Computed values

Calculations on Zn₂SnSiAs₄ (space group I4̄2m, No. 121) with r²SCAN + spin-orbit coupling yield a valence split off energy of 0.28 eV, a valence spin splitting of 0.00 meV, a valence spin splitting coefficient α of 0.15 eV Å, a conduction spin splitting of 0.00 meV and a conduction spin splitting coefficient α of 0.20 eV Å. With r²SCAN + spin-orbit coupling, we obtain for ZnIn₂Se₃S (space group P1, No. 1) a valence split off energy of 0.30 eV, a valence spin splitting of 0.00 meV, a valence spin splitting coefficient α of 0.21 eV Å, a conduction spin splitting of 0.00 meV and a conduction spin splitting coefficient α of 0.17 eV Å. With r²SCAN + spin-orbit coupling, we obtain for Sr2HfSnO6 (space group Fm-3m) a valence split off energy of 0.018 eV, a valence spin splitting of 0.00 meV, a valence spin splitting coefficient α of 0.00 eV Å, a conduction spin splitting of 0.00 meV and a conduction spin splitting coefficient α of 0.00 eV Å. Calculations on Ca₃AsBr₂Cl (space group P4/mmm, No. 123) with r²SCAN + spin-orbit coupling yield a valence split off energy of 0.22 eV, a valence spin splitting of 0.00 meV, a valence spin splitting coefficient α of 0.00 eV Å, a conduction spin splitting of 0.00 meV and a conduction spin splitting coefficient α of 0.00 eV Å. With r²SCAN + spin-orbit coupling, we obtain for TaFeRuAl (space group F4̄3m, No. 216) a valence split off energy of 0.047 eV, a valence spin splitting of 0.00 meV, a conduction spin splitting of 0.00 meV and a conduction spin splitting coefficient α of 0.07 eV Å. With r²SCAN + spin-orbit coupling, we obtain for ZnInGaTe₂Se₂ (space group P1, No. 1) a valence split off energy of 0.61 eV, a valence spin splitting of 0.00 meV, a valence spin splitting coefficient α of 0.20 eV Å, a conduction spin splitting of 6 meV and a conduction spin splitting coefficient α of 0.30 eV Å. Calculations on AgGa5Se8 (space group C2) with r²SCAN + spin-orbit coupling yield a valence split off energy of 0.21 eV, a valence spin splitting of 0.00 meV, a valence spin splitting coefficient α of 0.08 eV Å, a conduction spin splitting of 0.00 meV and a conduction spin splitting coefficient α of 0.10 eV Å.